First-principles data

ordered Sn0.3Si0.7 (R3m) / MS-B86bl / unit cell volume (hexagonal axes, 30 atoms): 733.4 Å³